Formula, Space group, Theory, Result
hexagonal Hf4ZnC2Sb, "P-6m2, #187", DFT (r2SCAN), unit-cell volume 134.2 Å³; number of formula units Z 1
trigonal Sr4C26O3(CO3), "P321, #150", r2SCAN+rVV10, unit-cell volume 859.1 Å³; number of formula units Z 2
monoclinic YSeO3F, "P21/c, #14", hybrid DFT (HSE06), unit-cell volume (Z = 4) 327.3 Å³
CaCoTi2O6, R3, r2SCAN+U, "unit-cell volume (hexagonal axes, Z = 3) 327.9 Å³; volume per atom 10.93 Å³"
cubic CaCl2, "Fm-3m, #225", DFT-PBE, unit-cell volume (12 atoms) 306.0 Å³
monoclinic Mn3(AsO4)2, "P21/c, #14", r2SCAN+U, unit-cell volume (Z = 4) 684.8 Å³; volume per atom 13.17 Å³
monoclinic Si3CO8, "C2, #5", TM, unit-cell volume 265.4 Å³; number of atoms in the cell 24
HfZrCuAgSn4, Pmm2, DFT-PBEsol, unit-cell volume (8 atoms) 161.0 Å³